Computed values

compound; space group; case; expt.; functional; result
sphalerite ZnSe; -; under 2 GPa pressure; ZnSe (F-43m) at ambient pressure: static permittivity = 9.1 (unclamped); r2SCAN meta-GGA; static dielectric constant 9
Cr2Co; Fd-3m; -1.5% biaxial strain in the (111) plane; -; r2SCAN+rVV10; volume 11 Å³/atom
Gd3Pt5 intermetallic; P-62m; -; -; r2SCAN meta-GGA; magnetic moment 0.0 μB/atom
calcium zinc germanide Ca2ZnGe; P2_1/m; -; -; r2SCAN meta-GGA; "mean Bader basin volume (Ca) 15.7 Å³; mean Bader basin volume (Zn) 30.2 Å³; mean Bader basin volume (Ge) 38.3 Å³"
Tl2O2ClI; Pmm2; (001) biaxial strain, ε_∥ = +3.6%, ε_⊥ = 0; -; rVV10; "density of states within about 0.2 eV of the Fermi level 0.205 states/eV per atom; energy relative to the unstrained cell 21.19 meV/atom; mean in-plane stress, positive in tension 3.577 GPa"
LaRhNiGa2; P4/nmm; (100) surface, 8.5 Å film; -; r2SCAN meta-GGA; work function 3.8 eV
Y2MgIn3 intermetallic; Fmmm; -; -; r2SCAN meta-GGA; "elastic constant (C11) 92.6 GPa; elastic constant (C12) 35.7 GPa; elastic constant (C13) 36.7 GPa; elastic constant (C22) 124 GPa; elastic constant (C23) 38.1 GPa; elastic constant (C33) 125 GPa"
gallium aluminum bromide GaAlBr4; Pnna; -; -; r2SCAN+rVV10 shifted to the HSE06 gap; "onset of direct absorption at 1 per μm 4.75 eV; calculated onset above band gap 0.11 eV; onset of direct absorption at 10 per μm 4.76 eV; direct absorption at 589 nm 0.00 per μm; efficiency of an ideal solar cell 0.5 μm thick by direct absorption 0.0 %"
ZnSn4Sb5; R3m; -; -; r2SCAN+rVV10; "mean Bader basin volume (Zn) 18.8 Å³; mean Bader basin volume (Sn) 33.3 Å³; mean Bader basin volume (Sb) 39.4 Å³"
La5Ir2Au intermetallic; I4/mcm; -; -; r2SCAN meta-GGA; "resistivity times mean free path along worst axis 23.2 ×10⁻¹⁶ Ω m²; spin polarisation of current 0.0 %"
TiRu(110)/MgO(100); -; -; -; r2SCAN+rVV10; "shortest distance across 2.09 Å; interface dipole 2.09 eV"
Ba2RhAgIn6 intermetallic; P-3m1; -; -; r2SCAN meta-GGA; resistivity times mean free path along worst axis 23.0 ×10⁻¹⁶ Ω m²